Computed values

HSE06 gives the (100) surface of Li3NbO4 (I-43m) (ending in Li3O3 over NbO, from the bulk band edges) a surface ionization energy of 7.3 eV. r2SCAN+rVV10 gives Ag$_{2}$InSnSe$_{4}$ (Pmn2$_{1}$) a plasma frequency of 2.48 eV, a rms Fermi velocity of 5.79 ×10⁵ m/s, a resistivity times mean free path of 46.5 ×10⁻¹⁶ Ω m², a lowest plasma frequency of 0.55 eV, a highest plasma frequency of 4.19 eV and a resistivity times mean free path along best axis of 16.3 ×10⁻¹⁶ Ω m². r²SCAN predicts that TiGeO$_{4}$ (P2$_{1}$/c) has an energy above hull of 46 meV/atom, a cohesive energy of 5.85 eV/atom and a density of 5.18 g/cm³. r²SCAN predicts that 6R-CaSi$_{2}$ (R$\bar{3}$m) has a states at the Fermi level per eV per atom of its element (Ca 3d) of 0.19 and a states at the Fermi level per eV per atom of its element (Si 3p) of 0.081. HSE06 + SOC gives the Hg$_{x}$Cd$_{1-x}$Te (x = 0.0625)/Cd$_{x}$Mg$_{1-x}$Te (x = 0.5) heterojunction grown on CdTe(001) an electron barrier from the first layer into the second of 0.566 eV, a hole barrier from the first layer into the second of 0.349 eV, a calculated first layer's gap of 1.134 eV and a calculated second layer's gap of 2.049 eV. r2SCAN + SOC predicts that MgCoIn (Pmmm) has an orbital moments (spins along c, Co) of 0.097 μB and an orbital moments (spins along a, Co) of 0.080 μB. r²SCAN gives Hf$_{2}$NiPt$_{5}$ (Pbam) an electrons per atom (filled shells, Hf 5d) of 2.9, a band centre from the Fermi level (filled shells, Hf 5d) of -4.59 eV, an electrons per atom (filled shells, Ni 3d) of 8.9, a band centre from the Fermi level (filled shells, Ni 3d) of -2.22 eV, an electrons per atom (filled shells, Pt 5d) of 8.9 and a band centre from the Fermi level (filled shells, Pt 5d) of -4.54 eV. HSE06 predicts that BaZn$_{4}$GeSi$_{2}$ (P4/mmm) has a density of states within about 0.2 eV of the Fermi level of 0.131 states/eV per atom. r2SCAN+rVV10 with HSE06 band edges gives R-3m GeSb2Te4(0001) on Fd-3m Si(111) a valence offset (film less substrate) of 0.555 eV. HSE06 + SOC gives electrons in SrBiCuSe$_{3}$ (P2$_{1}$/m) a Seebeck coefficient at 300 K (doping 1e+18 per cm³) of -475 μV/K, a Seebeck coefficient at 300 K (doping 1e+19 per cm³) of -277 μV/K, a Seebeck coefficient at 300 K (doping 1e+20 per cm³) of -88 μV/K and a Seebeck coefficient at 300 K (doping 1e+21 per cm³) of -14 μV/K. r2SCAN+U gives NaMnGeF$_{5}$ (C2/c) a mean Bader charge (Na) of 0.91 e, a mean Bader charge (Mn) of 1.65 e, a mean Bader charge (Ge) of 1.53 e and a mean Bader charge (F) of -0.82 e. r²SCAN gives Ni$_{4}$GeSi (Pnma) a resistivity times mean free path along worst axis of 28.7 ×10⁻¹⁶ Ω m². r2SCAN with HSE06 band edges predicts that Sc$_{3}$RuC$_{4}$/6H-SiC(000$\bar{1}$) (remark: this method failed its lab check) has an electron barrier of 0.73 eV and a hole barrier of 2.18 eV. PBEsol gives a (001)-oriented surface of Fe$_{3}$Ni$_{4}$ (Immm) (8.7 Å film) a surface energy of 2.8 J/m2. PBEsol predicts that Au5Ag (P-62m) (+1.5% shear strain between [0001] and [11-20]) has a lowest optical phonon at the zone centre (negative if imaginary) of 47.40 cm⁻¹. PBEsol gives NiAgSn$_{8}$ (C222) an energy of formation of -0.1 eV/atom. r2SCAN+rVV10 predicts that AuS$_{2}$O$_{6}$F$_{2}$ (P$\bar{1}$) has a volume of 14 Å³/atom. HSE06 gives C36H34O2 (P-1) a calculated least direct gap of 2.48 eV and a calculated band gap with spin-orbit coupling of 2.40 eV. r2SCAN with HSE06 band edges predicts that Pd$_{5}$B$_{2}$/Si(100) (remark: this method failed its lab check) has an electron barrier of 0.60 eV and a hole barrier of 0.52 eV. r2SCAN+rVV10 shifted to the HSE06 gap gives Rb2PbUS4 (P2/m) a calculated onset above band gap of 0.29 eV, an onset of direct absorption at 10 per μm of 3.14 eV, a direct absorption at 589 nm of 0.00 per μm and an efficiency of an ideal solar cell 0.5 μm thick by direct absorption of 7.0 %. r2SCAN+rVV10 gives melt-quenched amorphous Te$_{0.39}$Se$_{0.38}$Sb$_{0.23}$ (remark: a learned potential made the glass) a harmonic heat capacity (100 K) of 0.187 J/(g K), a harmonic heat capacity (150 K) of 0.209 J/(g K), a harmonic heat capacity (200 K) of 0.218 J/(g K), a harmonic heat capacity (250 K) of 0.223 J/(g K), a harmonic heat capacity (300 K) of 0.225 J/(g K) and a harmonic heat capacity (400 K) of 0.228 J/(g K). r²SCAN gives Nd3MnGaS7 (P63) a mean electron mass of 2.70 m_e. r²SCAN gives La$_{2}$Pt$_{4}$CuGe$_{3}$ (P$\bar{4}$m2) a nearest neighbours (Pt–Ge) of 2.46 Å, a nearest neighbours (Pt–Cu) of 2.53 Å and a nearest neighbours (La–Cu) of 3.26 Å. r²SCAN gives FeNbO4 (P-1) a largest spin moment on one atom of 4.090 μB.